Crystal & Functional & Remark & Result \\
\hline
Ba0.5Pb0.5TiO3/NaNbO3 heterostructure, (001) orientation, at the in-plane lattice constant of KTaO3 & a dielectric-dependent hybrid + SOC & - & VBO (Ba0.5Pb0.5TiO3 − NaNbO3) 0.688 eV; calculated energy gap of Ba0.5Pb0.5TiO3 2.585 eV; calculated energy gap of NaNbO3 3.147 eV \\
β-Al0.25In0.5Ga1.25O3/β-Al0.5In0.25Ga1.25O3 heterostructure, (010) orientation, at the in-plane lattice constant of β-Ga2O3 & a dielectric-dependent hybrid + SOC & this method failed a lab check: barrier for holes & VBO (β-Al0.25In0.5Ga1.25O3 − β-Al0.5In0.25Ga1.25O3) 0.0551 eV \\
KNbO3/AgNbO3 heterostructure, (001) orientation, at the in-plane lattice constant of BaHf0.25Ti0.75O3 & a dielectric-dependent hybrid + SOC & - & VBO (KNbO3 − AgNbO3) -0.611 eV; calculated energy gap of KNbO3 2.82 eV; calculated energy gap of AgNbO3 2.21 eV \\
KNbO3/PbSnO3 heterostructure, (001) orientation, at the in-plane lattice constant of KTaO3 & a dielectric-dependent hybrid + SOC & - & VBO (KNbO3 − PbSnO3) -0.411 eV; calculated energy gap of KNbO3 2.902 eV; calculated energy gap of PbSnO3 3.183 eV \\
ZnS0.875Te0.125/Al0.1875Ga0.8125P heterostructure, (110) orientation, at the in-plane lattice constant of ZnS0.875Te0.125 & HSE06 + SOC & - & VBO (ZnS0.875Te0.125 − Al0.1875Ga0.8125P) -0.481 eV; calculated energy gap of ZnS0.875Te0.125 2.621 eV; calculated energy gap of Al0.1875Ga0.8125P 2.231 eV \\
Zn0.75Mg0.25S0.4375Se0.5625/In0.125Al0.875P0.9375Sb0.0625 heterostructure, (110) orientation, at the in-plane lattice constant of Ge & HSE06 + SOC & - & VBO (Zn0.75Mg0.25S0.4375Se0.5625 − In0.125Al0.875P0.9375Sb0.0625) -0.888 eV; calculated energy gap of Zn0.75Mg0.25S0.4375Se0.5625 2.796 eV; calculated energy gap of In0.125Al0.875P0.9375Sb0.0625 1.886 eV \\